Formula  Space group  Functional  Calculated energy gap [eV]
monoclinic ZnMoSi₂N₄Cl₂  Pc  HSE06  2.33